{"compound": "AlEr", "space_group": "Pbcm, orthorhombic", "method": "r2SCAN", "elastic constant C44 [GPa]": 46.7, "elastic constant C55 [GPa]": 36.8, "elastic constant C66 [GPa]": 57.7}
{"compound": "Ca3Rh2Zn4", "space_group": "C2/m", "method": "r2SCAN", "elastic constant C44 [GPa]": 21.6, "elastic constant C55 [GPa]": 20.2, "elastic constant C66 [GPa]": 33.8, "elastic constant C15 [GPa]": -3.4, "elastic constant C25 [GPa]": -6.2, "elastic constant C35 [GPa]": -9.2}
{"compound": "SnRh₂Te", "space_group": "P2₁/c, monoclinic", "method": "r2SCAN", "elastic constant C11 [GPa]": 185, "elastic constant C12 [GPa]": 88.2, "elastic constant C13 [GPa]": 136, "elastic constant C22 [GPa]": 157, "elastic constant C23 [GPa]": 114, "elastic constant C33 [GPa]": 198}
{"compound": "Ga₄V₂Nb", "space_group": "I4/mmm, tetragonal", "method": "r2SCAN", "elastic constant C11 [GPa]": 265, "elastic constant C12 [GPa]": 120, "elastic constant C13 [GPa]": 61.2, "elastic constant C33 [GPa]": 240, "elastic constant C44 [GPa]": 86.2, "elastic constant C66 [GPa]": 143}